Sc-Ag-Au-Al compound ScAgAuAl (space group F-43m) / DFT-r2SCAN / states at Fermi level with spin-orbit coupling: 0.39 per eV per atom
Nb-Ir compound NbIr (space group P2_1/m) / DFT-r2SCAN / states at Fermi level with spin-orbit coupling: 0.63 per eV per atom / cohesive energy with spin-orbit coupling: 6.96 eV/atom
Ni2AuGe4 (nickel gold germanide) (space group R-3m) / DFT-r2SCAN / states at Fermi level with spin-orbit coupling: 0.32 per eV per atom
Ba2TaNb4O9 (barium tantalum niobium oxide) (space group P4/mmm) / DFT-r2SCAN / states at Fermi level with spin-orbit coupling: 0.14 per eV per atom
Zr4SnC2Te (space group P-6m2) / DFT-r2SCAN / states at Fermi level with spin-orbit coupling: 0.33 per eV per atom
Ta3In (space group P4/mmm) / DFT-r2SCAN / states at Fermi level with spin-orbit coupling: 0.53 per eV per atom
Ta5GaSi2 (space group I4/mcm) / DFT-r2SCAN / states at Fermi level with spin-orbit coupling: 0.15 per eV per atom
Ag-Au-Zn compound Ag2Au8Zn3 (space group Cmmm) / DFT-r2SCAN / states at Fermi level with spin-orbit coupling: 0.27 per eV per atom
La-Ir-Sn compound La3IrSn (space group Pnma) / DFT-r2SCAN / states at Fermi level with spin-orbit coupling: 0.72 per eV per atom
Sc-Au-Al compound Sc3Au2Al4 (space group C2/m) / DFT-r2SCAN / states at Fermi level with spin-orbit coupling: 0.55 per eV per atom
La20Cr8C12Te7 (space group Fm-3m) / DFT-r2SCAN / states at Fermi level with spin-orbit coupling: 0.39 per eV per atom
HfFeSi2 (hafnium iron silicide) (space group Pnma) / DFT-r2SCAN / states at Fermi level with spin-orbit coupling: 0.19 per eV per atom / cohesive energy with spin-orbit coupling: 5.52 eV/atom